First-principles data

At the DFT (r2SCAN) level, NaGdTiO4 (sodium gadolinium titanium oxide) (P4/nmm) shows a paramagnetic Curie–Weiss temperature of -14 K.
According to r²SCAN+U, BaCF2MnO3 (P6_3/m) has a paramagnetic Curie–Weiss temperature of -45 K. Experimentally, BaCF2MnO3 (phase not stated) has a Curie-Weiss temperature of -52 K (Curie-Weiss fit above 90 K, magnetic susceptibility).
At the DFT (r2SCAN) level, Rb3OsO5 (rubidium osmium oxide) (Cmcm) shows a paramagnetic Curie–Weiss temperature of -13 K.
According to r²SCAN+U, Na4Ni7(PO4)6 (Cm) has a paramagnetic Curie–Weiss temperature of -3.3 K.